Computed values

crystal; space group; system; method; result
zinc-blende GaP; F-43m; Cd on Ga's site next to Cd on Ga's site; r2SCAN; binding energy Eb (energy cost of separating the pair) for (Cd_Ga–Cd_Ga)′′ formed from Cd_Ga′ + Cd_Ga′ -0.37 eV
θ-Al2O3; C2/m; nearest-neighbor v_O–Mg_Al pair; HSE06; "binding energy Eb (energy cost of separating the pair) for (Mg_Al–v_O)^{•} formed from Mg_Al′ + v_O^{••} 1.30 eV; binding energy Eb (energy cost of separating the pair) for (Mg_Al–v_O)′ formed from Mg_Al′ + v_O^{×} 0.39 eV"